Simulation summary

Q: What does r²SCAN give for YNi4As2 (yttrium nickel arsenide) [P4_2/mnm, #136]?
A: The vibrational entropy (50 K) is 14.7 J/(mol K), the vibrational entropy (100 K) is 65.1 J/(mol K), the vibrational entropy (200 K) is 156.8 J/(mol K), the vibrational entropy (298 K) is 219.8 J/(mol K), the vibrational entropy (600 K) is 337.4 J/(mol K) and the vibrational entropy (1000 K) is 425.6 J/(mol K).

Task: estimate the r²SCAN result for Cu2FeSiS4 [Pmn21].
Answer: vibrational entropy (50 K) 22.4 J/(mol K), vibrational entropy (100 K) 69.6 J/(mol K), vibrational entropy (200 K) 156.8 J/(mol K), vibrational entropy (298 K) 222.4 J/(mol K), vibrational entropy (600 K) 352.0 J/(mol K) and vibrational entropy (1000 K) 451.2 J/(mol K)

Task: estimate the r²SCAN result for BiAlIrO6 (bismuth aluminum iridium oxide) [P-31c, #163].
Answer: vibrational entropy (50 K) 16.2 J/(mol K), vibrational entropy (100 K) 48.6 J/(mol K), vibrational entropy (200 K) 115.2 J/(mol K), vibrational entropy (298 K) 174.6 J/(mol K), vibrational entropy (600 K) 306.9 J/(mol K) and vibrational entropy (1000 K) 415.8 J/(mol K)

Task: estimate the r²SCAN result for KMnP [P4/nmm].
Answer: vibrational entropy (50 K) 7.8 J/(mol K), vibrational entropy (100 K) 30.0 J/(mol K), vibrational entropy (200 K) 68.7 J/(mol K), vibrational entropy (298 K) 95.7 J/(mol K), vibrational entropy (600 K) 146.1 J/(mol K) and vibrational entropy (1000 K) 183.9 J/(mol K)